Simulation summary

When trigonal Al<sub>4</sub>V<sub>2</sub>O<sub>9</sub> [P-3c1, No. 165] is calculated with r2SCAN+U with the gap of HSE06, with independent particles, the optical constant k of the film at 193 nm is 0.23 and the film refractive index at 193 nm is 2.10. We ran r2SCAN+rVV10, with independent particles on Pr2Ga [Pnma] and found that its optical constant k of the film at 193 nm is 1.89 and its film refractive index at 193 nm is 1.10. When monoclinic strontium metagermanate (SrGeO<sub>3</sub>) [P2<sub>1</sub>/c, No. 14] is calculated with r2SCAN with the gap of HSE06, with independent particles, the optical constant k of the film at 193 nm is 0.17 and the film refractive index at 193 nm is 2.07. When YMgNi4 [F-43m] is calculated with r2SCAN, with independent particles, the optical constant k of the film at 193 nm is 2.08 and the film refractive index at 193 nm is 0.78. When orthorhombic NaV<sub>3</sub>O<sub>7</sub> [Pmn2<sub>1</sub>, No. 31] is calculated with r2SCAN+U with the gap of HSE06, with independent particles, the optical constant k of the film at 193 nm is 0.66 and the film refractive index at 193 nm is 2.61. We ran r2SCAN+rVV10, with independent particles on cubic Sb<sub>5</sub>Se<sub>8</sub> [F-43m, No. 216] and found that its optical constant k of the film at 193 nm is 1.99, its film refractive index at 193 nm is 0.99 and its thickness for OD 3 at 193 nm is 57 nm. We ran r2SCAN+rVV10, with independent particles on orthorhombic V<sub>3</sub>Mn<sub>4</sub>Al [Pmmm, No. 47] and found that its optical constant k of the film at 193 nm is 1.98 and its film refractive index at 193 nm is 1.09. We ran r2SCAN, with independent particles on cubic C12A7:e- (Ca<sub>6</sub>Al<sub>7</sub>O<sub>16</sub>) [I-43d, No. 220] and found that its optical constant k of the film at 193 nm is 0.10 and its film refractive index at 193 nm is 1.80. We ran r2SCAN with the gap of HSE06, with independent particles on trigonal Sr<sub>6</sub>N<sub>3</sub>ClF<sub>2</sub> [P-3m1, No. 164] and found that its optical constant k of the film at 193 nm is 0.86 and its film refractive index at 193 nm is 1.75.